[r²SCAN] CoCu (space group No. 38): conventional cell volume = 134.7 Å³, number of formula units Z = 6, volume per atom = 11.23 Å³
[PET-OMat-S (machine-learned potential)] MnCo3 (space group No. 166): unit-cell volume (hexagonal axes, 12 atoms) = 137.1 Å³
[HSE12s] Pd2AuAl3 (space group No. 123): conventional cell volume = 88.66 Å³, number of formula units Z = 1
[HISS] ZnYScAl (space group No. 216): cell volume V (Z = 4) = 337.1 Å³
[r2SCAN+rVV10] TaAgCu4 (space group No. 216): cell volume V (24 atoms) = 312.4 Å³
[r2SCAN+D4] Mo3Sb7 (space group Im-3m): unit cell volume (Z = 4) = 881.2 Å³
[r²SCAN] Ba3SrFe2O6 (space group No. 5): unit cell volume = 397.0 Å³, number of formula units Z = 2, volume per atom = 16.54 Å³
[LDA] In2HfI6 (space group No. 162): unit cell volume = 345.0 Å³, number of atoms in the cell = 9